MACE-MPA-0+D3(BJ) (machine-learned potential) gives InGa3AsBi3 in Amm2 (remark: without LO-TO splitting) a highest-frequency Γ mode without LO–TO splitting of 218 cm⁻¹.